With r2SCAN, we obtain for RhGeO$_{4}$ (space group I4$_{1}$md) a resistivity times mean free path along worst axis of 177 ×10⁻¹⁶ Ω m² and a spin polarisation of current of -99 %.